Compound, Symmetry, System, Method, Remark, Result
V4NiRu5, P4/mmm, -, r2SCAN, -, Curie temperature 148 K; T_MFA 187 K; Θ_CW 185 K
2D heterostructure WS2/ZrSe3, -, -, r2SCAN+rVV10 with HSE06 band edges, -, CBO (WS2 relative to ZrSe3) 0.795 eV
MgZrPt2Sb2, I-42d, -, r2SCAN+SOC, "The undoped crystal's own electrons and holes change the coefficient by 10 μV/K or more up to 10¹⁹ per cm³ at 600 K and up to 10¹⁹ at 900 K, and the second set's often at heavier doping and lower temperature too. Those values hang on the gap, and on giving electrons and holes the same relaxation time. HSE06 gives these bands a gap of 0.46 eV", undoped Seebeck coefficient α at 300 K (scattering rate ∝ DOS) -274 uV/K; undoped Seebeck coefficient α at 600 K (scattering rate ∝ DOS) -144 uV/K; undoped Seebeck coefficient α at 900 K (scattering rate ∝ DOS) -76 uV/K
Ca4GeN4, P2_1/c, antisite nitrogen on the germanium sublattice, r2SCAN with HSE06 band edges, -, (-1/+1) charge transition level above the VBM 1.65 eV; (-1/+1) charge transition level below the CBM 0.81 eV; (-2/-1) charge transition level above the VBM 2.31 eV; (-2/-1) charge transition level below the CBM 0.14 eV
In2SbP, I-42d, -, HSE06, -, calculated electronic band gap 0.68 eV
Ag6GeO4(SeO4), I4_1/amd, -, r2SCAN, -, 4d orbital population per Ag atom (occupied states) 9.8; centroid of the occupied Ag 4d PDOS (E_F = 0) -2.94 eV; 4s orbital population per Ge atom (occupied states) 0.5; centroid of the occupied Ge 4s PDOS (E_F = 0) -8.36 eV; 4p orbital population per Ge atom (occupied states) 1.0; centroid of the occupied Ge 4p PDOS (E_F = 0) -5.54 eV
PtAuGa, Imm2, -, r2SCAN, -, unscreened Drude plasma energy 4.98 eV; lowest bare plasma energy over all polarisations 4.20 eV; plasmonic figure of merit −ε′/ε″ at 633 nm 0.31; solar absorptance α_s (opaque) 36 %; visible transmittance T_vis at a film thickness of 10 nm 24 %; width of the hyperbolic frequency range 0.00 eV
KLi2AsSe4, I-42m, barium incorporated on the potassium sublattice, HSE06, further charges may be stable, (0/+1) charge transition level above the VBM 1.67 eV; (0/+1) charge transition level below the CBM 0.12 eV
GaAl3Sb4, P-43m, vacancy on the aluminum sublattice, r2SCAN+rVV10 with HSE06 band edges, -, N_unpaired (q = +1) 0.00; N_unpaired (q = 0) 3; N_unpaired (q = -1) 2; N_unpaired (q = -2) 1; N_unpaired (q = -3) 0.00
Sr2GdOsO6, P2_1/c, -, HSE06, -, calculated direct band gap 2.15 eV
SbP5O14, Pnma, interstitial Sb, HSE06, -, (+3/+5) charge transition level above the VBM 1.53 eV; (+3/+5) charge transition level below the CBM 4.79 eV; (+1/+3) charge transition level above the VBM 3.35 eV; (+1/+3) charge transition level below the CBM 2.98 eV
KYbS2, R-3m, -, r2SCAN, -, Drude plasma energy ħΩ_p 0.75 eV; RMS Fermi velocity 1.05 ×10⁵ m/s; ρ_0λ product 131 ×10⁻¹⁶ Ω m²; lowest plasma frequency ω_p 0.26 eV; highest plasma frequency ω_p in any direction 0.90 eV; figure of merit ρλ along the optimal transport axis 93.8 ×10⁻¹⁶ Ω m²
W5N6, P63/mcm, -, r2SCAN, -, one-dimensional r.m.s. amplitude of vibration of tungsten atoms at 0 K 0.023 Å; one-dimensional r.m.s. amplitude of vibration of nitrogen atoms at 0 K 0.047 Å
Sr2Ga, C2/m, -, r2SCAN+rVV10, -, bulk modulus B_0 20 GPa
amorphous Hf24.6La13.9O44.3N17.2, -, -, r2SCAN+rVV10, a learned potential made the glass, ε_∞ 5.09; static dielectric constant ε_0 24.4
Gd3Y13O24, C2, -, r2SCAN, -, N_v at 300 K 3.7e+20 cm⁻³; ΔE to next VB (same spin) 0.00 eV; magnitude of the VBM offset between spin channels 0.05 eV